Simulation summary

monoclinic Rb2AgHg2Cl8 (C2/m) by r²SCAN+rVV10 => hole effective mass along b 2.6 m₀
monoclinic Pb2MoO5 (C2/m) by r²SCAN => hole effective mass mh* at 2° from [001] 1.4 m₀, hole effective mass along b 1.8 m₀, hole eff. mass (2° from bc-plane normal) 41 m₀
Na2LiNp3Se6 (C2/m) by r²SCAN+rVV10 => hole effective mass along b 1.0 m₀, effective hole mass along a direction 5° from the a axis 1.1 m₀, effective hole mass along a direction tilted 5° from the normal to the a–b plane 10 m₀
orthorhombic RhAsSe (Pca2_1) by r²SCAN => hole effective mass along b 0.43 m₀, hole effective mass along [100] 0.44 m₀, mh* along c 0.52 m₀
rhombohedral KScO2 (R-3m) by r²SCAN => m* of holes parallel to the (001) plane 1.2 m₀, mh* along c 8.5 m₀
triclinic C8H11BF4N6O2 (P-1) by r²SCAN+rVV10 => effective hole mass along a direction 2° from the a axis 2.2 m₀, hole effective mass mh* at 3° from [001] 22 m₀
monoclinic ZnH2C4O4 (C2/c) by r²SCAN => effective hole mass along a direction tilted 18° from the normal to the a–b plane 8.2 m₀, effective hole mass along a direction 18° from the a axis 9.3 m₀, hole effective mass along b 17 m₀
orthorhombic C12H18F4O6 (P2_12_12) by r²SCAN+rVV10 => mh* along c 9.2 m₀, hole effective mass along [100] 22 m₀, hole effective mass along b 30 m₀
alpha-AlF3 by r²SCAN => m* of holes parallel to the (001) plane 6.6 m₀, mh* along c 4.1 m₀
orthorhombic (NH4)2TiF5 (Pnma) by r²SCAN+U+rVV10 => hole effective mass along b 4.5 m₀
monoclinic NaMnI3 (P2_1/m) by r²SCAN+U+rVV10 => hole effective mass along b 1.8 m₀, hole effective mass along a direction 12° from [101] 10 m₀, hole effective mass along a direction 8° from [10−1] 22 m₀
orthorhombic BaY2O4 (Pnma) by r²SCAN => mh* along c 2.6 m₀, hole effective mass along b 2.8 m₀, hole effective mass along [100] 4.9 m₀
orthorhombic Cs2Cd3Te4 (Ibam) by r²SCAN+rVV10 => mh* along c 0.34 m₀, hole effective mass along b 2.0 m₀, hole effective mass along [100] 2.2 m₀
Cs3Y3PuS8 (R-3m) by r²SCAN+rVV10 => m* of holes parallel to the (001) plane 1.5 m₀, mh* along c 10 m₀
monoclinic Sr2BiPuO6 (C2/m) by r²SCAN => hole effective mass mh* at 8° from [001] 4.6 m₀, hole effective mass along b 8.7 m₀, hole eff. mass (8° from bc-plane normal) 10 m₀
trigonal Ag2CrS2F (P-3m1) by r²SCAN => m* of holes parallel to the (001) plane 2.7 m₀, mh* along c 32 m₀
orthorhombic C4H4BaO6 (P2_12_12_1) by r²SCAN+rVV10 => hole effective mass along [100] 7.0 m₀, hole effective mass along b 7.7 m₀, mh* along c 24 m₀
trigonal Na3Zn2NiF9 (P-3m1) by r²SCAN+U => m* of holes parallel to the (001) plane 1.2 m₀, mh* along c 1.2 m₀
orthorhombic CrPO4 (Pnma) by r²SCAN+U => mh* along c 4.3 m₀, hole effective mass along [100] 6.2 m₀, hole effective mass along b 22 m₀
rhombohedral TiNb(PO4)3 (R3c) by r²SCAN => m* of holes parallel to the (001) plane 5.2 m₀, mh* along c 5.2 m₀
MgTeCl6 (C2/m) by r²SCAN+rVV10 => mh* along [101] 0.64 m₀, hole effective mass along b 3.6 m₀, mh* along [10−1] 11 m₀
monoclinic CuMg2Cl6 (C2/m) by r²SCAN+rVV10 => hole effective mass along b 0.68 m₀, hole effective mass along [100] 3.7 m₀
monoclinic C4H11NO2 (P2_1/c) by r²SCAN+rVV10 => hole effective mass mh* at 16° from [001] 1.2 m₀, hole effective mass along b 2.5 m₀, hole eff. mass (16° from bc-plane normal) 2.6 m₀
Ba2NpSnS6 (P21/c) by r²SCAN+rVV10 => effective hole mass along a direction tilted 11° from the normal to the a–b plane 2.1 m₀, hole effective mass along b 3.5 m₀, effective hole mass along a direction 11° from the a axis 3.5 m₀
monoclinic MgMn2(PO4)2 (C2/c) by r²SCAN+U => mh* along c 2.9 m₀, hole effective mass along a* 36 m₀
tetragonal LaBiO2Cl2 (P4mm) by r²SCAN => m* of holes parallel to the (001) plane 1.3 m₀, mh* along c 22 m₀
trigonal K3Fe(PO4)2 (P-3m1) by r²SCAN+U => m* of holes parallel to the (001) plane 4.5 m₀, mh* along c 2.6 m₀
monoclinic PbH3SBr3 (Cm) by r²SCAN+rVV10 => mh* along c 0.55 m₀, hole effective mass along [100] 1.3 m₀, hole effective mass along b 1.3 m₀
rhombohedral FrKBr2 (R-3m) by r²SCAN+rVV10 => m* of holes parallel to the (001) plane 4.1 m₀, mh* along c 2.8 m₀
tetragonal Li2HgSnSe4 (I-42m) by r²SCAN+rVV10 => m* of holes parallel to the (001) plane 0.78 m₀, mh* along c 0.97 m₀
triclinic CsKSiO3 (P-1) by r²SCAN => hole effective mass along a direction 13° from [01−1] 5.0 m₀, hole effective mass along a direction 17° from [1−1−1] 11 m₀, hole effective mass along a direction 14° from [101] 22 m₀
monoclinic Pm(CN2)Cl (P2_1/m) by r²SCAN => effective hole mass along a direction 11° from the a axis 1.5 m₀, hole effective mass along b 5.6 m₀, effective hole mass along a direction tilted 11° from the normal to the a–b plane 11 m₀